Computed values

Co4RuAl5 (No. 123) by DFT (r2SCAN) -> hull distance 14 meV per atom, atomization energy per atom 4.88 eV per atom, D(E_F) 0.24 per eV per atom, bare linear specific-heat coefficient γ_b 5.7 mJ/(mol K²), ρ 6.63 g/cm^3
FeCoAl2 (No. 225), P = 10 GPa by DFT (PBEsol) -> lowest optical phonon frequency at Γ (imaginary shown as negative) 265.1 cm-1, average linear CTE at 300 K 7.037 ppm/K, average Grüneisen parameter at 300 K 1.525, C_p at 300 K 86.12 J/(mol K), standard entropy at 298.15 K 79.28 J/(mol K)
Sc2TiS4 (No. 65) by PBEsol+DMFT -> Sommerfeld coefficient γ 17.213 mJ/(mol K²)
YMgIrPd (No. 216) by DFT (r2SCAN) -> hull distance 84 meV per atom, atomization energy per atom 4.98 eV per atom, D(E_F) 0.26 per eV per atom, bare linear specific-heat coefficient γ_b 2.40 mJ/(mol K²), ρ 9.44 g/cm^3, energy of formation including the spin-orbit interaction -0.696 eV per atom
Hf4C3S (No. 166) by DFT (r2SCAN) -> hull distance 50 meV per atom, atomization energy per atom 7.65 eV per atom, D(E_F) 0.25 per eV per atom, bare linear specific-heat coefficient γ_b 4.64 mJ/(mol K²), ρ 11.77 g/cm^3, energy of formation including the spin-orbit interaction -1.241 eV per atom
K2Cu2VTe4 (No. 21) by r2SCAN+rVV10 -> hull distance 0.0 meV per atom, atomization energy per atom 3.43 eV per atom, D(E_F) 0.29 per eV per atom, bare linear specific-heat coefficient γ_b 6.21 mJ/(mol K²), ρ 4.98 g/cm^3, energy of formation including the spin-orbit interaction -0.638 eV per atom
Rb2Pt3NpO12 (No. 166) by DFT (r2SCAN) -> hull distance 72 meV per atom, atomization energy per atom 4.46 eV per atom, D(E_F) 0.09 per eV per atom, bare linear specific-heat coefficient γ_b 3.8 mJ/(mol K²), ρ 7.22 g/cm^3, energy of formation including the spin-orbit interaction -1.342 eV per atom
Hf3BN2 (No. 71) by r2SCAN, quasi-harmonic to first order, at constant pressure, with the electrons' part, if any -> heat capacity at constant pressure at 300 K (r2SCAN) 119.4 J/(mol K)
Ti9Ru15Ge8 (No. 216) by r2SCAN, harmonic -> upper-to-lower edge frequency ratio of the lowest phonon band gap (r2SCAN, 1 if no gap) 1, r2SCAN-calculated energy of zero-point motion 38.2 meV per atom, r²SCAN-calculated S_vib at 298 K 877 J/(mol K)
Nb2PdS6 (No. 12) by r2SCAN+rVV10 -> hull distance 0.0 meV per atom, atomization energy per atom 5.02 eV per atom, D(E_F) 0.14 per eV per atom, bare linear specific-heat coefficient γ_b 3.06 mJ/(mol K²), ρ 4.60 g/cm^3
inverse perovskite Ti3InC by DFT (r2SCAN) -> isobaric heat capacity at 300 K 108.0 J/(mol K), gravimetric heat capacity (T = 300 K) 0.400 J g⁻¹ K⁻¹, molar electronic heat capacity C_e 2.5 J/(mol K)
Ni5Ga (No. 12) by DFT (r2SCAN) -> hull distance 30 meV per atom, atomization energy per atom 4.51 eV per atom, D(E_F) 0.88 per eV per atom, bare linear specific-heat coefficient γ_b 12.48 mJ/(mol K²), ρ 9.22 g/cm^3
V3FeCo4 (No. 139), P = 5 GPa by PBEsol+DMFT -> Sommerfeld coefficient γ 29.328 mJ/(mol K²)
Ni5InAs (No. 123) by PBEsol+DMFT -> Sommerfeld coefficient γ 4.634 mJ/(mol K²)
TiNiCuIn (F-43m) by PBEsol+DMFT -> Sommerfeld coefficient γ 5.744 mJ/(mol K²)
ZrTiTe4 (No. 10) by PBEsol+DMFT -> Sommerfeld coefficient γ 5.352 mJ/(mol K²)